a learned potential predicts that SrPdSi3 (I4mm) (pair: Pd Si) has a cost of the cheapest exchange of two atoms by a learned potential, in cells that it relaxed and DFT didn't of 0.47 eV and a height of the lowest other order in the smallest cells, or in any if it lies clearly below the crystal, by a learned potential, in cells that it relaxed and DFT didn't of 64 meV per atom.